r2SCAN gives As4HfNi3PdTiZr (Pm, monoclinic) an E above hull of 32 meV/atom, a cohesive energy per atom of 5.01 eV per atom, an electronic DOS g(E_F) of 0.14 per eV per atom, an unrenormalized Sommerfeld coefficient γ_0 of 3.6 mJ/(mol K²), a crystal density of 8.50 g/cc and a ΔE_f with SOC of -0.802 eV per atom.

r2SCAN+rVV10 gives amorphous Ba40Hf30Zr30 oxide (remark: a learned potential made the glass) a vibrational entropy (300 K) of 2.93 k_B per atom and a zero-point energy of 57.8 meV/atom.

PBEsol+DMFT gives S4V5 (I4/m, tetragonal) an electronic specific-heat coefficient γ of 18.837 mJ/(mol K²).

r2SCAN gives Y6NiSi2S14 (P3) a C_V at 50 K of 110 J/(mol K), a C_V at 100 K of 288 J/(mol K), a C_V at 200 K of 451 J/(mol K), a C_V at 298 K of 511 J/(mol K), a C_V at 600 K of 557 J/(mol K) and a C_V at 1000 K of 568 J/(mol K).

r2SCAN+rVV10 predicts that BrI4Pd (Amm2, orthorhombic) has an E above hull of 79 meV/atom, a cohesive energy per atom of 2.05 eV per atom, an electronic DOS g(E_F) of 0.68 per eV per atom, an unrenormalized Sommerfeld coefficient γ_0 of 9.66 mJ/(mol K²), a crystal density of 5.69 g/cc and a ΔE_f with SOC of -0.102 eV per atom.

r2SCAN+U predicts that Br5Ce4Ir (C2/m, monoclinic) has an E above hull of 5 meV/atom, an electronic DOS g(E_F) of 0.16 per eV per atom, an unrenormalized Sommerfeld coefficient γ_0 of 3.7 mJ/(mol K²) and a crystal density of 5.55 g/cc.

r2SCAN predicts that Co2TaZr (P21/m, monoclinic) has an E above hull of 85 meV/atom, a cohesive energy per atom of 5.95 eV per atom, an electronic DOS g(E_F) of 0.69 per eV per atom, an unrenormalized Sommerfeld coefficient γ_0 of 6.52 mJ/(mol K²), a crystal density of 10.64 g/cc and a ΔE_f with SOC of -0.183 eV per atom.

r2SCAN gives CeO3Rb2 (C2/m, monoclinic) a S_vib(50 K) of 27.0 J/(mol K), a S_vib(100 K) of 70.2 J/(mol K), a S_vib(200 K) of 141.0 J/(mol K), a S_vib(298 K) of 192.0 J/(mol K), a S_vib(600 K) of 291.0 J/(mol K) and a S_vib(1000 K) of 366.0 J/(mol K).

first-order quasi-harmonic phonons in HSE06 (with r2SCAN's k-mesh correction) predicts that MgS3Zn2 (Cmc21, orthorhombic) has a HSE06-calculated bulk modulus in the Reuss approximation at T = 300 K of 67.3 GPa, an average linear CTE (300–1000 K, HSE06) of 7.5 10⁻⁶/K, an average linear thermal expansion coefficient at 300 K (HSE06) of 6.5 10⁻⁶/K, an average Grüneisen parameter at 300 K (HSE06) of 0.75, an isobaric molar heat capacity at 300 K using the HSE06 hybrid functional of 135.0 J/(mol K) and a HSE06 thermal pressure coefficient at 300 K of 1.33 MPa/K.

r2SCAN+rVV10 predicts that BaP2Se8Sn (P-3, trigonal) has a C_V at 50 K of 131 J/(mol K), a C_V at 100 K of 205 J/(mol K), a C_V at 200 K of 259 J/(mol K), a C_V at 298 K of 278 J/(mol K), a C_V at 600 K of 294 J/(mol K) and a C_V at 1000 K of 298 J/(mol K).

r2SCAN gives AlCaCu2Zn (Imm2, orthorhombic) an E above hull of 100 meV/atom, a cohesive energy per atom of 3.18 eV per atom, an electronic DOS g(E_F) of 0.52 per eV per atom, an unrenormalized Sommerfeld coefficient γ_0 of 6.15 mJ/(mol K²) and a crystal density of 4.94 g/cc.

r2SCAN predicts that SiTiV (Pnma, orthorhombic) has an E above hull of 0.0 meV/atom, a cohesive energy per atom of 5.39 eV per atom, an electronic DOS g(E_F) of 0.60 per eV per atom, an unrenormalized Sommerfeld coefficient γ_0 of 4.23 mJ/(mol K²) and a crystal density of 4.91 g/cc.

r2SCAN gives CuNi14Sn (Amm2, orthorhombic) an E above hull of 73 meV/atom, a cohesive energy per atom of 4.48 eV per atom, an electronic DOS g(E_F) of 1.12 per eV per atom, an unrenormalized Sommerfeld coefficient γ_0 of 42.1 mJ/(mol K²), a crystal density of 9.34 g/cc and a ΔE_f with SOC of 0.039 eV per atom.

PBEsol+DMFT gives Ba2IrNiZn6 (R-3m, rhombohedral) (-2% uniaxial strain along [1-100]) an electronic specific-heat coefficient γ of 8.21 mJ/(mol K²).

r2SCAN gives EuRuOsP2 (I-4m2) an E above hull of 0.0 meV/atom, a cohesive energy per atom of 5.61 eV per atom, an electronic DOS g(E_F) of 0.45 per eV per atom, an unrenormalized Sommerfeld coefficient γ_0 of 5.30 mJ/(mol K²), a crystal density of 9.55 g/cc and a ΔE_f with SOC of -0.929 eV per atom.

r2SCAN predicts that OSc6 (P-31m, trigonal) has an E above hull of 17 meV/atom, a cohesive energy per atom of 4.76 eV per atom, an electronic DOS g(E_F) of 0.78 per eV per atom, an unrenormalized Sommerfeld coefficient γ_0 of 12.95 mJ/(mol K²) and a crystal density of 3.24 g/cc.

PBEsol+DMFT predicts that a (110)-oriented Ni2Pd2Zn3 surface (R-3m, rhombohedral) (10.5 Å film) has an electronic specific-heat coefficient γ of 10.766 mJ/(mol K²).

r2SCAN+rVV10 predicts that AlGaTe2 (P-6m2, hexagonal) has a S_vib(50 K) of 27.2 J/(mol K), a S_vib(100 K) of 63.2 J/(mol K), a S_vib(200 K) of 116.8 J/(mol K), a S_vib(298 K) of 152.8 J/(mol K), a S_vib(600 K) of 220.0 J/(mol K) and a S_vib(1000 K) of 270.4 J/(mol K).

PBEsol+DMFT predicts that S4Se4TiW3 (P3m1, trigonal) has an electronic specific-heat coefficient γ of 2.15 mJ/(mol K²).

r2SCAN gives Hf3MgRu4 (P4/mmm, tetragonal) an E above hull of 36 meV/atom, a cohesive energy per atom of 6.40 eV per atom, an electronic DOS g(E_F) of 0.41 per eV per atom, an unrenormalized Sommerfeld coefficient γ_0 of 7.60 mJ/(mol K²), a crystal density of 12.19 g/cc and a ΔE_f with SOC of -0.656 eV per atom.

PBEsol+DMFT gives Fe3Nb (Pm-3m, cubic) an electronic specific-heat coefficient γ of 36.524 mJ/(mol K²).

PBEsol+DMFT predicts that Cu3Au-type Pt3V has an electronic specific-heat coefficient γ of 42.88 mJ/(mol K²).

PBEsol gives CuInTeS (Cc) a direction-averaged CLTE at 300 K of 6.899 10⁻⁶/K, a mode-averaged Grüneisen parameter at T = 300 K of 0.807, a constant-pressure heat capacity (Cp) at 300 K of 94.72 J/(mol K) and an entropy at 298.15 K of 154.04 J/(mol K).

PET-OMAD-S (machine-learned potential) gives CaSrTe2 (R-3m, rhombohedral) an entropy at 298.15 K of 172.64 J/(mol K).

PBEsol+DMFT predicts that CrAs2 (C2/m) (+3% uniaxial strain along [001]) has an electronic specific-heat coefficient γ of 4.350 mJ/(mol K²).

r2SCAN predicts that MgNi (P63/mmc, hexagonal) has an E above hull of 47 meV/atom, a cohesive energy per atom of 3.28 eV per atom, an electronic DOS g(E_F) of 0.64 per eV per atom, an unrenormalized Sommerfeld coefficient γ_0 of 3.04 mJ/(mol K²) and a crystal density of 4.83 g/cc.

r2SCAN, harmonic, at constant volume predicts that barium metatantalate (BaTa2O6) (Pbam, orthorhombic) has a harmonic heat capacity C_V at 298 K (r2SCAN) of 173.7 J/(mol K).

r2SCAN predicts that GaMnPtRh (I-4m2, tetragonal) has an E above hull of 32 meV/atom, a cohesive energy per atom of 5.01 eV per atom, an electronic DOS g(E_F) of 0.16 per eV per atom, an unrenormalized Sommerfeld coefficient γ_0 of 1.52 mJ/(mol K²), a crystal density of 12.41 g/cc and a ΔE_f with SOC of -0.700 eV per atom.

r2SCAN, harmonic, at constant volume predicts that B2C2Lu (P4/mbm, tetragonal) has a harmonic heat capacity C_V at 298 K (r2SCAN) of 71.5 J/(mol K).

PBEsol+DMFT predicts that NiSiZn (Imma, orthorhombic) (on the lattice of NiZnGa) has an electronic specific-heat coefficient γ of 3.888 mJ/(mol K²).

r2SCAN predicts that CoHf2Zn (P4/mmm, tetragonal) has an E above hull of 29 meV/atom, a cohesive energy per atom of 5.03 eV per atom, an electronic DOS g(E_F) of 0.81 per eV per atom, an unrenormalized Sommerfeld coefficient γ_0 of 7.68 mJ/(mol K²), a crystal density of 11.86 g/cc and a ΔE_f with SOC of -0.303 eV per atom.

PBEsol+DMFT predicts that a (110)-oriented barium vanadium trisulfide surface (BaVS3) (C2221, orthorhombic) (17.2 Å film) has an electronic specific-heat coefficient γ of 27.580 mJ/(mol K²).